First-principles data

Formula & Symmetry & Method & Crystal density [g/cm3] & Energy relative to competing phases [meV per atom] \\
\hline
BiCoO3 & Pnma, orthorhombic & r2SCAN+U & 8.90 & 102 \\
ScMo3O7(OH) & P6_3mc, hexagonal & r2SCAN+U & 5.30 & 165 \\